{"compound": "monoclinic FeCeCl6", "space_group": "C2/m", "method": "r²SCAN+U+rVV10 shifted to the HSE06 gap", "RI at 589 nm (53° from the c axis)": 0.05, "nb(589 nm)": 2.20, "RI at 589 nm (vibration direction 35° from a)": 2.27}
{"compound": "Li3NbO4", "space_group": "Pmn21", "method": "r²SCAN shifted to the HSE06 gap", "a-axis refractive index at 589 nm": 1.83, "nb(589 nm)": 1.84, "c-axis refractive index at 589 nm": 1.84}